Calculated properties

According to r2SCAN meta-GGA, Ru2PtNiAl4 [P4mm, tetragonal] has a unit cell volume of 105.3 Å³ and a number of formula units Z of 1.
According to r2SCAN meta-GGA, ZrNiGa [P-62m, hexagonal] has a unit cell volume (9 atoms) of 139.9 Å³.
According to MACE-MPA-0 (machine-learned potential), Mg2Zn2Se3Te [Cm, monoclinic] has a unit cell volume of 434.3 Å³ and a number of formula units Z of 2.
According to DFT (PBE), beta-molybdenum disilicide has a unit cell volume (9 atoms) of 122.1 Å³ and a volume per atom of 13.57 Å³.
At the r2SCAN meta-GGA level, ZrVO4F [C2/m, monoclinic] shows a unit cell volume (Z = 4) of 377.2 Å³.
According to r2SCAN meta-GGA, LiMnCl3 [P1, triclinic] has a unit cell volume of 408.6 Å³ and a number of atoms in the cell of 20.
According to r2SCAN meta-GGA, Mn2PtAg5B2 [Pmmn, orthorhombic] has a unit cell volume of 274.0 Å³ and a number of atoms in the cell of 20.
At the DFT (PBEsol) level, macedonite (lead titanium oxide) shows a unit cell volume of 62.99 Å³ and a number of formula units Z of 1.